## Ta2CAs in No. 194
the Boltzmann equation for a metal (r2SCAN, scaled by Ziman's formula, with PBEsol's spin-orbit correction) results
phonon-limited electrical resistivity at 77 K from the Ziman formula: 2.59 μΩ·cm